Simulation summary

| Compound | Symmetry | Functional | Result |
|---|---|---|---|
| WNbSrTe5 | P21/m, #11 | r2SCAN meta-GGA | unit cell volume (32 atoms) 985.3 Å³ |
| AlCu2ScO4 | P-3m1, #164 | DFT (PBE) | unit cell volume 93.18 Å³; number of atoms in the cell 8 |
| Ga3IrSr | I4mm, #107 | r2SCAN meta-GGA | unit cell volume 203.3 Å³; number of atoms in the cell 10 |
| Hg3SSe2 | P3m1, #156 | r²SCAN+D4 | unit cell volume (Z = 2) 336.5 Å³ |
| Ag2ZnAsSeS3 | Cc | DFT (PBEsol) | unit cell volume 718.1 Å³; number of atoms in the cell 32 |
| BiSbSeTe2 | R3m, #160 | PBE+D3(BJ) | unit cell volume (hexagonal axes) 458.3 Å³; number of atoms in the cell 15 |
| TiGeSi | Fdd2, #43 | r2SCAN meta-GGA | unit cell volume 357.4 Å³; number of atoms in the cell 24; volume per atom 14.89 Å³ |
| magnesium silicon arsenide | Pna21, #33 | DFT (PBEsol) | unit cell volume (16 atoms) 374.5 Å³; volume per atom 23.40 Å³ |
| CdBrI | P3m1, #156 | rev-vdW-DF2 | unit cell volume 97.83 Å³; number of formula units Z 1 |
| NiCo4InSe8 | F-43m, #216 | PET-OMat-S (machine-learned potential) | unit cell volume 1069 Å³; number of formula units Z 4; volume per atom 19.09 Å³ |
| lithium scandate | I41/amd, #141 | r2SCAN meta-GGA | unit cell volume 162.1 Å³; number of formula units Z 4 |
| Li3NdSb2 | P-3m1 | r2SCAN meta-GGA | unit cell volume (Z = 1) 134.3 Å³ |
| InBiSe3 | Cmc21, #36 | rev-vdW-DF2 | unit cell volume 562.2 Å³; number of atoms in the cell 20 |
| chromium monogermanide | P6/mmm, #191 | r2SCAN meta-GGA | unit cell volume (6 atoms) 89.11 Å³; volume per atom 14.85 Å³ |
| Y3N2 | C2/m, #12 | rMS-RPBEl | unit cell volume (10 atoms) 186.4 Å³; volume per atom 18.64 Å³ |
| aluminium phosphate | C2/c, #15 | r2SCAN meta-GGA | unit cell volume 3292 Å³; number of formula units Z 24; volume per atom 22.86 Å³ |
| Cr2Ti2HfN5 | R3m, #160 | r2SCAN meta-GGA | unit cell volume (hexagonal axes, 30 atoms) 290.8 Å³ |
| tin disulfide | Pa-3, #205 | r2SCAN meta-GGA | unit cell volume (12 atoms) 253.2 Å³ |
| Cu2Ag3Co | P3m1, #156 | r2SCAN meta-GGA | unit cell volume 86.89 Å³; number of atoms in the cell 6; volume per atom 14.48 Å³ |
| Zn2HgCd5Se8 | P3m1, #156 | Stillinger-Weber (force field) | unit cell volume 422.0 Å³; number of atoms in the cell 16; volume per atom 26.38 Å³ |
| calcium fluoride | P42/mnm, #136 | DFT-LDA | unit cell volume 91.43 Å³; number of atoms in the cell 6; volume per atom 15.24 Å³ |
| HfSc5N5 | C2/m, #12 | DFT (PBEsol) | unit cell volume (Z = 2) 269.7 Å³ |
| Rh5Ti4Mg | P4/mmm, #123 | DFT (PBEsol) | unit cell volume (Z = 1) 145.4 Å³; volume per atom 14.54 Å³ |
| Al4In2P3Sb3 | P3m1, #156 | DFT (PBEsol) | unit cell volume 315.3 Å³; number of atoms in the cell 12; volume per atom 26.28 Å³ |